- MnTaO5 (Pnma): r²SCAN+U site-averaged Mn spin moment (incl. induced contributions) 2 μB
- film of Pt3Sc on a-SiO2: r2SCAN (remark: a learned potential made the glass) effective work function of the metal on the dielectric 4.46 eV, work function Φ of the detached electrode 4.10 eV, work of adhesion Wad for rigid separation 1.07 J/m²